Calculated properties

[revPBE] nickeline (NiAs) in P63/mmc, -2% biaxial strain in the (0001) plane: density of states within about 0.2 eV of the Fermi level = 0.579 states/eV per atom, energy relative to the unstrained cell = 6.589 meV/atom, mean in-plane stress, positive in tension = -4.104 GPa